We ran GGA-PBEsol on In1 Lu5 (space group P4/mmm, tetragonal) (same cell size and shape as Y5In) and found that its mean NN distance is 3.392 Å and its Lu-site bond length averaged over the 12 nearest neighbours is 3.486 Å.
When Au1 S3 Sc1 Sn1 (space group Cmcm, orthorhombic) (same cell size and shape as YAuSnS3) is calculated with r²SCAN, the mean NN distance is 2.512 Å and the Sc-site bond length averaged over the 6 nearest neighbours is 2.663 Å.